Simulation summary

r2SCAN+D3(BJ)-ATM run on TiPtO4 in I41md, F substituting for O (next to 2 Pt and 1 Ti), 1 in 24 finished: substitutional energy = 0.00 eV
r2SCAN with HSE06 band edges run on HT-clinoenstatite magnesium metasilicate, N replacing O (N_O), 8f (0.15, 0.47, 0.88), growth conditions giving the lowest defect formation energy finished: formation energy (E_F = E_g/2) = 1.69 eV
r2SCAN on a learned potential's paths run on ScTi2Ga4 in I4/mmm, Ga migration by the vacancy mechanism, path: the easiest that leads in all three directions finished: E_m (3D) = 0.81 eV
r²SCAN run on SrCu₂AlS₄ in I-42m finished: electric field gradient V_zz at S = -7.68 ×10²¹ V/m², η of the EFG at S = 0.67, magnitude of C_Q(S) = 12.9 MHz, highest zero-field quadrupole resonance frequency of the S nuclei = 6.91 MHz
MACE-MPA-0 (machine-learned potential) run on ScInAl₂N₄ in P3m1, neutral Al vacancy (V_Al) (site 1 of 4), 48-atom supercell, referenced to the pure elements (remark: doubtful: the cell, or its vacuum, may be too small for this result) finished: E_form = 5.77 eV
PBEsol run on LiTlS in P4/nmm finished: modulus of rigidity = 10 GPa, Young modulus = 27 GPa
r²SCAN run on orthorhombic cobalt monophosphide, neutral Co vacancy (V_Co), Co-rich chemical potentials finished: unrelaxed E_form = 1.72 eV, ΔM_net = -2 Bohr magnetons
r2SCAN+rVV10 run on Rb₈AuI₄Cl₃ in R-3m finished: distance to the convex hull = 30 meV atom⁻¹, crystal binding energy relative to isolated atoms = 2.98 eV per atom, mass density = 3.69 g/cm3, SOC-corrected formation energy = -1.698 eV per atom